Computed values

Task: estimate the GGA-PBEsol result for Ca8Bi3AsO2 (space group Amm2).
Answer: cell volume (28 atoms) 702.1 Å³

Q: What does GGA-PBEsol give for AsClHg$_3$S$_4$ (space group No. 186)?
A: The unit cell volume (18 atoms) is 430.4 Å³.

Q: What does PET-OMat-S (machine-learned potential) give for Co$_8$Ta$_3$Ti (space group No. 156)?
A: The unit cell volume (12 atoms) is 150.3 Å³ and the volume per atom is 12.52 Å³.

Q: What does r²SCAN give for h-ZrRuP (space group P-62m)?
A: The unit cell volume is 137.0 Å³, the number of formula units Z is 3 and the volume per atom is 15.22 Å³.

Q: What does PET-OMat-S+D3(BJ) (machine-learned potential) give for ClCsITl (space group No. 99)?
A: The conventional cell volume is 181.4 Å³ and the number of atoms in the cell is 4.

Q: What does r²SCAN give for Hg$_2$Mg$_4$Rh$_5$ (space group No. 123)?
A: The volume of the conventional unit cell is 179.0 Å³, the number of formula units Z is 1 and the volume per atom is 16.27 Å³.

Task: estimate the r2SCAN+SOC result for Zr2PdSi2 (space group C2/m).
Answer: unit cell volume (10 atoms) 169.8 Å³

Task: estimate the vdW-DF-C09 result for orthorhombic GeNi (space group No. 62).
Answer: volume of the unit cell (8 atoms) 107.2 Å³